## terbium copper germanide (Tb3Cu4Ge4) (No. 71), (011) facet
r2SCAN meta-GGA results
vacuum work function: 3.73 eV